Computed values

Q: What does r2SCAN give for Rh₄NaCsAs₄ (P4/mmm)?
A: The unit cell volume is 215.9 Å³ and the number of formula units Z is 1.

Q: What does PET-OMAD-S (machine-learned potential) give for PbGe₅ (P6₃mc)?
A: The unit cell volume (12 atoms) is 307.4 Å³.

Task: estimate the PBEsol result for CdInIr₂ (P4/mmm).
Answer: unit cell volume 65.28 Å³ and number of formula units Z 1

Q: What does PBE+U give for MoNiEu₂O₆ (Fm3̄m)?
A: The unit cell volume (40 atoms) is 502.4 Å³.

Q: What does r2SCAN give for NaAgSb (F-43m)?
A: The unit cell volume is 293.8 Å³ and the number of atoms in the cell is 12.

Task: estimate the HSE06 result for TaSc₂B₂ (C2/c).
Answer: unit cell volume (Z = 4) 326.1 Å³ and volume per atom 16.31 Å³

Task: estimate the rVV10 result for BiGa₃Se₄Te₂ (Cm).
Answer: unit cell volume 577.1 Å³ and number of formula units Z 2

Task: estimate the r2SCAN result for GaPd₄Y₂Ge₃ (P4̄m2).
Answer: unit cell volume (Z = 1) 182.1 Å³

Q: What does r2SCAN give for Cu3SbS4 (P-43m)?
A: The unit cell volume (8 atoms) is 155.0 Å³.

Task: estimate the r2SCAN result for Fe₃MnV₆ (R3̄m).
Answer: unit cell volume (hexagonal axes, 30 atoms) 375.9 Å³ and volume per atom 12.53 Å³

Task: estimate the SevenNet-l3i5 (machine-learned potential) result for InAlO₂ (I4mm).
Answer: unit cell volume 126.3 Å³ and number of formula units Z 2

Task: estimate the vdW-DF3-opt2 result for Hg₂MgS₂Se (I4mm).
Answer: unit cell volume 255.4 Å³ and number of atoms in the cell 12

Q: What does BEEF-vdW give for cubic TaPb₂ScO₆?
A: The unit cell volume is 556.4 Å³ and the number of atoms in the cell is 40.

Q: What does vdW-DF-cx give for zircon (ZrSiO₄)?
A: The unit cell volume (Z = 4) is 264.3 Å³.

Q: What does WC give for BiBa₄Te₂Br (I4/mmm)?
A: The unit cell volume is 668.1 Å³, the number of formula units Z is 2 and the volume per atom is 41.76 Å³.

Q: What does MACE-MPA-0 (machine-learned potential) give for Pd₂PbO₃ (Cmmm)?
A: The unit cell volume (Z = 2) is 183.0 Å³.

Task: estimate the r2SCAN result for Bi₂YO₄Se (P4/mmm).
Answer: unit cell volume (Z = 1) 136.6 Å³

Task: estimate the r2SCAN result for AlFe₂Si (P4/mmm).
Answer: unit cell volume 43.07 Å³ and number of atoms in the cell 4

Task: estimate the WC result for MgSn (Pm-3m).
Answer: unit cell volume (2 atoms) 48.32 Å³

Task: estimate the r2SCAN result for TiO (P6̄2m).
Answer: unit cell volume (6 atoms) 61.56 Å³

Q: What does LDA give for BGaAl₃As₅ (Imm2)?
A: The unit cell volume is 407.5 Å³ and the number of atoms in the cell is 20.

Q: What does PBEsol give for MoCS (Cmc2₁)?
A: The unit cell volume (12 atoms) is 137.9 Å³.

Task: estimate the PBEsol result for Ca₆SeTe₅ (C2/m).
Answer: unit cell volume 725.8 Å³ and number of formula units Z 2

Task: estimate the WC result for cubic TiPbO₃ (Pm3̄m).
Answer: unit cell volume 60.40 Å³ and number of formula units Z 1